V$_3$Cr$_3$Si$_2$ in Pmm2
functional: r2SCAN meta-GGA
N(E$_F$): 0.41 per eV per atom

Ag$_2$AsS$_3$ in Imm2, (100) biaxial strain, ε$_∥$ = -4.5%, ε$_⊥$ = 0
functional: r2SCAN meta-GGA
strain energy: 32.73 meV/atom
average of the two in-plane principal stresses (tension taken as positive): -5.678 GPa

amorphous Ge23Se39Te38
functional: r2SCAN+rVV10
remark: a learned potential made the glass; this method failed its lab check; its conductivities tend to be low
thermal conductivity (Allen-Feldman, 100 K): 0.121 W/mK
thermal conductivity (Allen-Feldman, 150 K): 0.126 W/mK
thermal conductivity (Allen-Feldman, 200 K): 0.129 W/mK
thermal conductivity (Allen-Feldman, 250 K): 0.130 W/mK
thermal conductivity (Allen-Feldman, 400 K): 0.131 W/mK
thermal conductivity (Allen-Feldman, 500 K): 0.131 W/mK

Nb6PtAl in Pm-3
functional: r2SCAN meta-GGA
imaginary part of the interband dielectric function at 3 eV: 18
imaginary part of the interband dielectric function at 5 eV: 11

Sc$_4$PdAl in F-43m
functional: r2SCAN meta-GGA
Curie temperature: 68 K
mean-field critical temperature: 82 K
Curie-Weiss temperature θ$_{CW}$: 81 K
bandwidth of the spin-wave dispersion: 171 meV

Ga$_8$Al$_3$ in C2/m
functional: r2SCAN meta-GGA
unscreened free-electron (Drude) plasma energy: 11.38 eV
minimum unscreened plasma energy over polarizations: 10.85 eV
energy of the lowest plasmon mode: 14.20 eV
−ε$_1$/ε$_2$ at 633 nm: 4.0
total solar absorptance of an opaque surface: 6 %
VLT (10 nm film): 8 %

Ca$_7$IrN$_6$ in Ibam
functional: r2SCAN meta-GGA
m$_e$* (DOS): 8.3 m_e
conduction-band effective DOS at room temperature: 6e+20 per cm³
energy of the next same-spin conduction band above the lowest conduction band: 0.00 eV
valence-band hole effective mass: 3.4 m_e
m*$_{DOS}$,h: 6.3 m_e
valence-band effective DOS at room temperature: 4e+20 per cm³

Ho$_3$Au$_3$Sb$_4$ in I-43d
functional: r2SCAN meta-GGA
energy separation between the two highest valence bands: 0.00 eV